formula	symmetry	functional	result	measured
Sc3Se4	Cmmm	r²SCAN+rVV10	shear modulus G 47 GPa; modulus of elasticity 116 GPa	-
FeNi2Ir	P4/mmm	r²SCAN	shear modulus G 107 GPa; modulus of elasticity 278 GPa; Poisson's ratio 0.30; mass density 12.6 g/cm³; bulk modulus (K) 234 GPa; elastic anisotropy index Aᵁ 1.5	-
triclinic NiRhBO5	#2	r²SCAN+U	shear modulus G 93.4 GPa; modulus of elasticity 237 GPa; Poisson's ratio 0.27; mass density 5.56 g/cm³; bulk modulus (K) 165 GPa; elastic anisotropy index Aᵁ 0.55	-
orthorhombic Li(NH3)I	#36	r²SCAN+rVV10	shear modulus G 5.9 GPa; modulus of elasticity 15.4 GPa; Poisson's ratio 0.31; mass density 2.65 g/cm³; bulk modulus (K) 13.7 GPa; elastic anisotropy index Aᵁ 0.29	-
monoclinic Ba6Ti7Ta9O42	#8	r²SCAN	shear modulus G 85 GPa; modulus of elasticity 215 GPa	-
trigonal CuAu2TaTe4	#144	r²SCAN	shear modulus G 19 GPa; modulus of elasticity 47 GPa	-
DyVB4	Pbam	r²SCAN	shear modulus G 206 GPa; modulus of elasticity 470 GPa; Poisson's ratio 0.14; mass density 7.13 g/cm³; bulk modulus (K) 216 GPa; elastic anisotropy index Aᵁ 0.17	-
orthorhombic Ca2Bi2O7	#74	r²SCAN	shear modulus G 69 GPa; modulus of elasticity 174 GPa	-
clinopyroxene cobalt metagermanate	-	r²SCAN+U	shear modulus G 59.5 GPa; modulus of elasticity 156 GPa; Poisson's ratio 0.31; mass density 5.38 g/cm³; bulk modulus (K) 130 GPa; elastic anisotropy index Aᵁ 0.48	-
orthorhombic CsGd2Ag3Se5	#63	r²SCAN+rVV10	shear modulus G 22.8 GPa; modulus of elasticity 59.0 GPa; Poisson's ratio 0.29; mass density 6.70 g/cm³; bulk modulus (K) 47.7 GPa; elastic anisotropy index Aᵁ 0.31	-
hexagonal hafnium triiodide	#193	r²SCAN+rVV10	shear modulus G 12.3 GPa; modulus of elasticity 29.3 GPa; Poisson's ratio 0.19; mass density 6.26 g/cm³; bulk modulus (K) 14.3 GPa; elastic anisotropy index Aᵁ 0.94	-
tetragonal Li2TlGaSe4	#82	r²SCAN+rVV10	shear modulus G 15.5 GPa; modulus of elasticity 40.7 GPa; Poisson's ratio 0.32; mass density 5.04 g/cm³; bulk modulus (K) 36.5 GPa; elastic anisotropy index Aᵁ 1.0	-
rhombohedral TiTa3Fe8	#160	r²SCAN	shear modulus G 102 GPa; modulus of elasticity 258 GPa; Poisson's ratio 0.26; mass density 10.8 g/cm³; bulk modulus (K) 183 GPa; elastic anisotropy index Aᵁ 0.17	-
rhombohedral ZnAlPS	#160	r²SCAN	shear modulus G 44 GPa; modulus of elasticity 112 GPa	-
monoclinic PuH2CP2O6	#12	r²SCAN	shear modulus G 32.2 GPa; modulus of elasticity 79.1 GPa; Poisson's ratio 0.23; mass density 4.92 g/cm³; bulk modulus (K) 44.8 GPa; elastic anisotropy index Aᵁ 0.79	-
arsenopyrite-type FeAsTe	-	r²SCAN	shear modulus G 99.1 GPa; modulus of elasticity 232 GPa; Poisson's ratio 0.17; mass density 7.98 g/cm³; bulk modulus (K) 117 GPa; elastic anisotropy index Aᵁ 0.25	density = 7.98 g/cm³ (arsenopyrite type, 298 K, X-ray density)